DFT-HSE06 gives KTlZrTe3 (space group P21/m) a calculated E_gap of 0.65 eV.
DFT-HSE06 gives CsY2TlS4 (space group P-6m2) a calculated E_gap of 2.72 eV.
DFT-HSE06 predicts that Mo(SO₄)₂ (space group P1̄, #2) has a calculated E_gap of 1.93 eV.
DFT-HSE06 predicts that GaSbCl₆ (space group P2₁/c, #14) has a calculated E_gap of 4.77 eV.
DFT-HSE06 gives Nb₂ZnC (space group P6₃/mmc, #194) (biaxially strained by +2% in the (101̄0) plane, cell otherwise fixed) a calculated E_gap of 0.00 eV.
DFT-HSE06 gives Mn₂FeSn(110) surface (space group F4̄3m, #216) (6.3 Å slab) a calculated E_gap of 0.00 eV.
PBEsol+SOC gives NpB₂C (space group R3̄m, #166) (remark: doubtful) a calculated E_gap of 0.00 eV.
DFT-HSE06 gives Sr2HfZrAs4 (space group P2/m) a calculated E_gap of 0.00 eV.
DFT-HSE06 gives ordered Cd₀.₄Zn₀.₆Se₀.₆Te₀.₄ (space group R3m, #160) (pressure: 1 GPa) a calculated E_gap of 0.88 eV.
mBEEF predicts that GdFe₂Si₂ (space group I4/mmm, #139) has a calculated E_gap of 0.00 eV.
DFT-r2SCAN predicts that WNb₂S₂Se₂Te₂ (space group P3m1, #156) has a calculated E_gap of 0.00 eV.
DFT-PBEsol predicts that Cs₂Al₂P₂S(110) surface (space group C2/m, #12) (11.2 Å slab) has a calculated E_gap of 2.01 eV.
DFT-HSE06 gives TbBi₃S₆ (space group P2₁/m, #11) (remark: 4f levels left out) a calculated E_gap of 1.79 eV.
DFT-HSE06 predicts that BaLuO6Cl (space group P312) has a calculated E_gap of 3.01 eV.
DFT-r2SCAN gives PdAlTe₄ (space group P1̄, #2) a calculated E_gap of 0.00 eV.
DFT-HSE06 predicts that Cs4Ag3CuF12 (space group Im-3m) has a calculated E_gap of 0.00 eV.